Computed values

CaLaIn2 (Fm-3m, no. 225) by r2SCAN → interband part of Im ε(ω) at a photon energy of 0.5 eV 14, interband part of Im ε(ω) at a photon energy of 0.75 eV 18, interband part of Im ε(ω) at a photon energy of 1 eV 17, interband part of Im ε(ω) at a photon energy of 1.25 eV 25, interband part of Im ε(ω) at a photon energy of 1.5 eV 22, interband part of Im ε(ω) at a photon energy of 2 eV 29
VAl2 (I41/amd, no. 141) by r2SCAN → interband part of Im ε(ω) at a photon energy of 3 eV 14, interband part of Im ε(ω) at a photon energy of 5 eV 15
Sr2PdSn6 (P-3m1, no. 164) by r2SCAN → interband part of Im ε(ω) at a photon energy of 3 eV 12, interband part of Im ε(ω) at a photon energy of 5 eV 5.4
PdPtCuSn (I-4m2) by r2SCAN → interband part of Im ε(ω) at a photon energy of 3 eV 11, interband part of Im ε(ω) at a photon energy of 5 eV 7.4
BaLaMg2Ru (P4/mmm, no. 123) by r2SCAN → interband part of Im ε(ω) at a photon energy of 0.5 eV 66, interband part of Im ε(ω) at a photon energy of 0.75 eV 26, interband part of Im ε(ω) at a photon energy of 1 eV 10, interband part of Im ε(ω) at a photon energy of 1.25 eV 6.0, interband part of Im ε(ω) at a photon energy of 1.5 eV 7.8, interband part of Im ε(ω) at a photon energy of 2 eV 12
MgPd4Au3 (I4/mmm, no. 139) by r2SCAN → interband part of Im ε(ω) at a photon energy of 3 eV 11, interband part of Im ε(ω) at a photon energy of 5 eV 4.8
V2Ru2Ge (R-3m, no. 166) by r2SCAN → interband part of Im ε(ω) at a photon energy of 3 eV 31, interband part of Im ε(ω) at a photon energy of 5 eV 13
EuCuIn4 (Cmcm, no. 63) by r2SCAN → interband part of Im ε(ω) at a photon energy of 0.5 eV 105, interband part of Im ε(ω) at a photon energy of 0.75 eV 71, interband part of Im ε(ω) at a photon energy of 1 eV 53, interband part of Im ε(ω) at a photon energy of 1.25 eV 41, interband part of Im ε(ω) at a photon energy of 1.5 eV 43, interband part of Im ε(ω) at a photon energy of 2 eV 24